| crystal | space group | functional | result |
|---|---|---|---|
| LaScNi2Si2 | P-3m1 | r2SCAN meta-GGA | unit cell volume 105.5 Å³; number of atoms in the cell 6; volume per atom 17.58 Å³ |
| IrTa2O7 | P21/c | r²SCAN+rVV10 | volume of the conventional unit cell 908.8 Å³; number of atoms in the cell 80; volume per atom 11.36 Å³ |